Ni9O10 in C2/m, #12 by r²SCAN+U => net magnetic moment 0.00 μB/atom